DFT results

With HSE06+SOC, we obtain for Sr8P5F in I-4, no. 82 a undoped Seebeck coefficient (900 K) of -431 μV/K.